Calculated properties

| Compound | Space group | Method | Result |
|---|---|---|---|
| Ga3PBi2 | P4/mmm | PET-MAD-S 1.6 (machine-learned potential) | cell volume V (6 atoms) 135.1 Å³; volume per atom 22.52 Å³ |
| SrCaHg2O4 | R-3m | DFT-r2SCAN | cell volume V (hexagonal axes, 24 atoms) 448.6 Å³; volume per atom 18.69 Å³ |
| Ti24W32C39 | R-3m | DFT-r2SCAN | cell volume V (hexagonal axes) 3223 Å³; number of formula units Z 3 |
| Al5N3PSb | R3m | DFT-PBEsol | cell volume V (hexagonal axes) 439.4 Å³; number of atoms in the cell 30 |
| KBiO2 | C2/c | DFT-r2SCAN | cell volume V (Z = 4) 305.9 Å³ |
| Sr4Sn3O10 | I4/mmm | DFT-r2SCAN | cell volume V (Z = 2) 477.5 Å³ |
| NaFeCoAs2 | P4/nmm | DFT-r2SCAN | cell volume V 206.8 Å³; number of formula units Z 2 |
| Ca2Pd4InSn | P-3m1 | DFT-r2SCAN | cell volume V 165.0 Å³; number of atoms in the cell 8; volume per atom 20.62 Å³ |